Computed values

According to rev-vdW-DF2, lead bromochloride (PbBrCl) (#65) has a unit cell volume (Z = 4) of 442.0 Å³ and a volume per atom of 36.83 Å³.